First-principles data

Sr$_3$Sc$_4$O$_9$ in R3, No. 146; HSE; net magnetic moment 0.00 μB per formula unit
In2Al in P4/mbm; r²SCAN; net magnetic moment 0.00 μB per formula unit
CuB2O4 in I-42d; GGA-PBEsol (remark: in its own antiferromagnetic order); net magnetic moment 0.00 μB per formula unit
CoPd$_3$ in I4/mmm, No. 139; HSE; net magnetic moment 3.09 μB per formula unit
dolomite-type BaSn(BO$_3$)$_2$; r2SCANh; net magnetic moment 0.00 μB per formula unit
CuCrW2O8 in C2/c; r2SCAN+U; net magnetic moment 0.00 μB per formula unit
MnCo5P in P4/mmm; GGA-PBEsol (remark: another spin order may be lower); net magnetic moment 2.05 μB per formula unit
NaSrTeF in P4/nmm, No. 129; r²SCAN; net magnetic moment 0.00 μB per formula unit
KRbU$_2$O$_6$ in Fm$\bar{3}$m, No. 225; PBE0 (remark: other calculations of this phase find no net moment); net magnetic moment 2.0 μB per formula unit
Rb3GaSe3 in C2/m; r2SCAN+rVV10; net magnetic moment 0.00 μB per formula unit
Rb$_3$LaCe$_2$S$_6$ in C2/m, No. 12; r2SCAN+rVV10; net magnetic moment 2.00 μB per formula unit
Na3MnFe2O6 in P-1; r2SCAN+U; net magnetic moment 6.0 μB per formula unit